[experimental] ScC: Sommerfeld coefficient = 6 mJ/(mol K²)
[experimental] Nb0.5Zr0.5 (polycrystal, arc-melted, annealed at 1000 C): Sommerfeld coefficient = 8.5 mJ/(mol K²)
[experimental] Mg2Al3 (R3m, β'): Sommerfeld coefficient = 6.6 mJ/(mol K²)
[experimental] Pd (crystalline): Sommerfeld coefficient = 9 mJ/(mol K²)
[experimental] URhGe (Pnma, TiNiSi type): Sommerfeld coefficient = 160 mJ/(mol K²)
[experimental] Hg (α): Sommerfeld coefficient = 1.9 mJ/(mol K²)